{"formula": "F-43m SiGe(110) on F-43m ZnS(110)", "xc": "r²SCAN+rVV10 with dielectric-dependent hybrid r²SCAN band edges", "remark": "not checked against measurements", "Ev(film) - Ev(substrate) [eV]": 2.53}
{"formula": "Cmc21 Ge2ON2(110) on P-3m1 La2O3(01-11)", "xc": "r²SCAN+rVV10 with HSE06 band edges", "Ev(film) - Ev(substrate) [eV]": 0.08, "Ec(film) - Ec(substrate) [eV]": -0.73}
{"formula": "I-42d CdSnP2(101) on I-42d ZnGeAs2(101), fit 3", "xc": "HSE06", "remark": "not checked against measurements", "Ev(film) - Ev(substrate) [eV]": -0.40, "Ec(film) - Ec(substrate) [eV]": -0.24}
{"formula": "P63/mmc InSe(0001) on Fd-3m Si(110), fit 3", "xc": "r²SCAN+rVV10 with HSE06 band edges", "Ev(film) - Ev(substrate) [eV]": 0.235, "Ec(film) - Ec(substrate) [eV]": 0.241}
{"formula": "I4̄2d AgInS₂ (101)/I4̄2d AgInSe₂ (101) heterojunction", "xc": "r²SCAN+rVV10 with HSE06 band edges", "remark": "not checked against measurements", "Ev(film) - Ev(substrate) [eV]": -0.37, "Ec(film) - Ec(substrate) [eV]": 0.20}
{"formula": "Fm3̄m KCl (100)/I4/mcm SrS₂ (112) heterojunction, fit 2", "xc": "r²SCAN+rVV10 with HSE06 band edges", "Ev(film) - Ev(substrate) [eV]": -3.37, "Ec(film) - Ec(substrate) [eV]": 0.851}
{"formula": "P63/mmc MoS2(0001) on Fm-3m Rb2O(111)", "xc": "r²SCAN+rVV10 with HSE06 band edges", "Ev(film) - Ev(substrate) [eV]": -0.413, "Ec(film) - Ec(substrate) [eV]": -1.71}
{"formula": "Fm3̄m Xe (100)/R3̄m SrCN₂ (011̄2) heterojunction", "xc": "r²SCAN+rVV10 with HSE06 band edges", "Ev(film) - Ev(substrate) [eV]": -2.99, "Ec(film) - Ec(substrate) [eV]": -0.429}
{"formula": "Pnma Sb2S3(100) on Fdd2 Sr3As4(110)", "xc": "r²SCAN+rVV10 with HSE06 band edges", "Ev(film) - Ev(substrate) [eV]": -0.841, "Ec(film) - Ec(substrate) [eV]": -0.187}
{"formula": "Pmn2₁ Cu₂HgSiSe₄ (110)/P1̄ HfZrO₄ (101) [baddeleyite (-101)] heterojunction", "xc": "r²SCAN+rVV10 with HSE06 band edges", "Ev(film) - Ev(substrate) [eV]": 2.17, "Ec(film) - Ec(substrate) [eV]": -2.16}
{"formula": "Fdd2 PtF₄ (010)/Fm3̄m BaSe (100) heterojunction", "xc": "r²SCAN+rVV10 with HSE06 band edges", "Ev(film) - Ev(substrate) [eV]": -1.45, "Ec(film) - Ec(substrate) [eV]": -0.811}
{"formula": "C2/c Lu2SiO5(10-1) on P42/mnm SnO2(110)", "xc": "r²SCAN+rVV10 with HSE06 band edges", "Ev(film) - Ev(substrate) [eV]": -0.0640, "Ec(film) - Ec(substrate) [eV]": 3.60}
{"formula": "Pnma LaAsTe (101)/Fm3̄m BaS (100) heterojunction", "xc": "r²SCAN+rVV10 with HSE06 band edges", "Ev(film) - Ev(substrate) [eV]": 1.56, "Ec(film) - Ec(substrate) [eV]": -1.05}
{"formula": "I4̄2d MgGeP₂ (110)/I4̄2d AgAlS₂ (110) heterojunction", "xc": "HSE06", "remark": "not checked against measurements", "Ev(film) - Ev(substrate) [eV]": 0.87, "Ec(film) - Ec(substrate) [eV]": -0.23}
{"formula": "Fm-3m LuN(100) on P-3m1 La2O3(0001)", "xc": "r²SCAN+rVV10 with HSE06 band edges", "Ev(film) - Ev(substrate) [eV]": 2.83, "Ec(film) - Ec(substrate) [eV]": -1.38}
{"formula": "F-43m AlAs(110) on F-43m InSb(110)", "xc": "r²SCAN+rVV10 with HSE06 band edges", "Ev(film) - Ev(substrate) [eV]": -0.948, "Ec(film) - Ec(substrate) [eV]": 0.943}